DFT results

wurtzite-stannite copper zinc silicon sulfide was studied in DFT (PBE), where its cell volume (16 atoms) equals 294.2 Å³.

TbTl (P4/mmm) was studied in r2SCAN meta-GGA, where its cell volume equals 53.68 Å³ and its number of formula units Z equals 1.

Within HSE06 hybrid DFT, Mn₂FeCoC₄ (C2) (remark: doubtful) is found to have a cell volume of 164.4 Å³, a number of formula units Z of 2 and a volume per atom of 10.27 Å³.

Within MACE-MPA-0 (machine-learned potential), MnFeCoNi (P3m1) is found to have a cell volume (4 atoms) of 44.08 Å³ and a volume per atom of 11.02 Å³.